hexagonal SrAgAs (P63/mmc) was studied in DFT (PBEsol), where its entropy at 298.15 K equals 127.38 J/(mol K). WC-type niobium(III) nitride (NbN) (under 5 GPa) was studied in DFT (PBEsol), where its entropy at 298.15 K equals 27.26 J/(mol K). In the lab, NbN (phase not stated) at ambient pressure shows a standard entropy of 8.25 cal/(mol K) (298 K). tetragonal palladous oxide (PdO) was studied in r2SCAN meta-GGA, where its entropy at 298.15 K equals 40.38 J/(mol K). As measured, PdO (P42/mmc) has a standard entropy of 39.3 J/(mol K) (298 K). Within r2SCAN meta-GGA, hexagonal Ag3In (P-6m2) is found to have an entropy at 298.15 K of 189.56 J/(mol K). Within PET-OMAD-S (machine-learned potential), NbVMo2 (P4/mmm) is found to have an entropy at 298.15 K of 115.32 J/(mol K). Within DFT (PBEsol), tetragonal Al2CS (P-4m2) is found to have an entropy at 298.15 K of 65.76 J/(mol K). rhombohedral ordered SrSe0.5Te0.5 (R-3m) was studied in r2SCAN meta-GGA, where its entropy at 298.15 K equals 86.38 J/(mol K). Within PET-OMAD-S (machine-learned potential), Mg2SrO3 (P-3m1) is found to have an entropy at 298.15 K of 117.36 J/(mol K). hexagonal LaSeF (lanthanum fluoroselenide) (P-6m2) was studied in r2SCAN meta-GGA, where its entropy at 298.15 K equals 99.78 J/(mol K). Within PET-OMAD-S (machine-learned potential), trigonal RuIr2 (P-3m1) is found to have an entropy at 298.15 K of 97.53 J/(mol K). Within PET-OMAD-S (machine-learned potential), tetragonal ordered Sc0.8In0.2N (I4/m) is found to have an entropy at 298.15 K of 34.60 J/(mol K). rhombohedral ordered Mg2Ge0.5Sn0.5 (R-3m) was studied in PET-OMAD-S (machine-learned potential), where its entropy at 298.15 K equals 99.39 J/(mol K). Within r2SCAN meta-GGA, hexagonal BaCuSb (P-6m2) is found to have an entropy at 298.15 K of 132.87 J/(mol K). Within PET-OMAD-S (machine-learned potential), AuRhO2 (R-3m) is found to have an entropy at 298.15 K of 87.32 J/(mol K). Rh (P63/mmc) was studied in r2SCAN meta-GGA, where its entropy at 298.15 K equals 32.39 J/(mol K). In experiments on Rh (fcc, Fm-3m), the standard entropy is 7.53 cal/(mol K). Within PET-OMAD-S (machine-learned potential), trigonal ordered In0.5Ga0.5Sb (P3m1) is found to have an entropy at 298.15 K of 85.20 J/(mol K). rhombohedral NiCo3Si4 (R3) was studied in r2SCAN meta-GGA, where its entropy at 298.15 K equals 167.52 J/(mol K). Within DFT (PBEsol), trigonal Sc2GaN3 (P-3m1) is found to have an entropy at 298.15 K of 103.50 J/(mol K). tetragonal KZnSb (P4/nmm) was studied in PET-OMAD-S (machine-learned potential), where its entropy at 298.15 K equals 132.54 J/(mol K). Within r2SCAN meta-GGA, tetragonal SrAuO2 (P4/mmm) is found to have an entropy at 298.15 K of 128.80 J/(mol K). Within DFT (PBEsol), trigonal Al3PAsSb (P3m1) is found to have an entropy at 298.15 K of 166.56 J/(mol K). Within r2SCAN meta-GGA, L11 PtPd (R-3m) is found to have an entropy at 298.15 K of 78.76 J/(mol K). Within r2SCAN meta-GGA, Sc2O2Se (P-3m1) is found to have an entropy at 298.15 K of 104.10 J/(mol K). Within DFT (PBEsol), trigonal PtB (platinum monoboride) (P-3m1) is found to have an entropy at 298.15 K of 47.80 J/(mol K). tetragonal ordered Hf0.5Zr0.5Ge (P4/mmm) was studied in PET-OMAD-S (machine-learned potential), where its entropy at 298.15 K equals 65.54 J/(mol K). Within r2SCAN meta-GGA, β-moly disilicide (MoSi2) is found to have an entropy at 298.15 K of 59.61 J/(mol K). When MoSi2 (I4/mmm) is measured, the standard entropy is 15.539 cal/(mol K) (298 K). Within PET-OMAD-S (machine-learned potential), SrMg2Bi2 (P-3m1) is found to have an entropy at 298.15 K of 212.25 J/(mol K). trigonal Ca2CdO3 (P-3m1) was studied in DFT (PBEsol), where its entropy at 298.15 K equals 136.92 J/(mol K). Within r2SCAN meta-GGA, tetragonal HfAlC2 (P4/mmm) is found to have an entropy at 298.15 K of 82.16 J/(mol K). Within PET-OMAD-S (machine-learned potential), TiNbCN (P4/mmm) is found to have an entropy at 298.15 K of 70.40 J/(mol K). Within r2SCAN meta-GGA, tetragonal B2CS (I-42d) is found to have an entropy at 298.15 K of 28.216 J/(mol K). Within r2SCAN meta-GGA, HfZrCN (P4/mmm) is found to have an entropy at 298.15 K of 77.24 J/(mol K).